Calculated properties

Q: What does DFT-r2SCAN give for GeN [P21/m]?
A: The unit cell volume (Z = 40) is 1085 Å³.

Q: What does DFT-r2SCAN give for BaK2I4 [Fd-3m]?
A: The cell volume (56 atoms) is 3081 Å³.